Computed values

| compound | space group | functional | result |
|---|---|---|---|
| hcp Ru | - | PBEsol | volume of the conventional unit cell (2 atoms) 26.59 Å³; volume per atom 13.29 Å³ |
| AlFeSc2C | P4/mmm | LDA | volume of the conventional unit cell (5 atoms) 71.48 Å³ |